Computed values

Crystal, Space group, Method, Volume of the conventional unit cell [Å³], Number of formula units Z
LuScIn4S8, C2/m, DFT (r2SCAN), 669.8, 2